Simulation summary

amorphous 77.3ZrO$_{2}$·19.6SrO·3.1La$_{2}$O$_{3}$ by r2SCAN (remark: a learned potential made the glass) => static relative permittivity ε$_{r}$ 19.937
Al1 Fe1 Hf1 Ir1 (F$\bar{4}$3m), n-type conduction by HSE06+SOC => Seebeck coefficient (1e+18 cm⁻³ doping, 600 K) -774 uV/K, Seebeck coefficient (1e+19 cm⁻³ doping, 600 K) -576 uV/K, Seebeck coefficient (1e+20 cm⁻³ doping, 600 K) -378 uV/K, Seebeck coefficient (1e+21 cm⁻³ doping, 600 K) -185 uV/K
C2 Cr1 Mo1 Ta1 V1 (P4mm), -2% uniaxial strain parallel to [110] by HSE06 => lowest ω$_{opt}$(Γ) (< 0 if imaginary) 148.3 1/cm
F6 Mg2 Zn1 (Pnnm) by r2SCAN => mean on-site interatomic force constant (IFC) for Mg 188 N/m, mean on-site interatomic force constant (IFC) for Zn 199 N/m, mean on-site interatomic force constant (IFC) for F 121 N/m
Pt2HfGe (Cmcm) by r2SCAN => Drude plasma energy ħΩ_p 3.98 eV, Fermi velocity v$_{F}$ (rms) 4.94 ×10⁵ m/s, product of resistivity and mean free path 16.0 ×10⁻¹⁶ Ω m², ħω_p,min 2.53 eV, maximum Drude plasma frequency 4.71 eV, best-axis ρλ 12.2 ×10⁻¹⁶ Ω m²
Hf1 Mg2 Mn1 O6 (R3) by r2SCAN+U => μ_0M_s 0.34 T
P4 V1 (C2/c) by PET-OMat-S (machine-learned potential) => lowest ω$_{opt}$(Γ) (< 0 if imaginary) 134.9 1/cm
Mo1 O6 Rh2 (P4$_{2}$/mnm), holes by HSE06+SOC => Seebeck coefficient (1e+18 cm⁻³ doping, 900 K) -175 uV/K, Seebeck coefficient (1e+19 cm⁻³ doping, 900 K) 39 uV/K, Seebeck coefficient (1e+20 cm⁻³ doping, 900 K) 401 uV/K, Seebeck coefficient (1e+21 cm⁻³ doping, 900 K) 227 uV/K
Ag1 Ba2 C1 Co1 (P4/mmm), pressure: 6 GPa by HSE12s+SOC (remark: doubtful: the cells may be in different spin or electronic states, so their differences needn't come from the stated change) => cell volume per atom 22.7 Å³/atom
β-HgB$_{4}$O$_{7}$ by r2SCAN => stiffness matrix element C$_{44}$ 104 GPa, stiffness matrix element C$_{55}$ 63.4 GPa, stiffness matrix element C$_{66}$ 44.2 GPa
Hf2ON2 (P1) by r2SCAN => hole effective mass at 17° from the normal to the ac plane 1.3 m_e, hole effective mass at 8° from the normal to the ab plane 1.4 m_e, hole effective mass at 5 degrees from the crystallographic a direction 2.2 m_e
P2/c MgWO$_{4}$(110) covered by I4/mmm Ca$_{2}$ZnN$_{2}$(001) by r2SCAN+rVV10 with HSE06 band edges => valence band step from MgWO$_{4}$ to Ca$_{2}$ZnN$_{2}$ 4.15 eV, conduction band step from MgWO$_{4}$ to Ca$_{2}$ZnN$_{2}$ 0.938 eV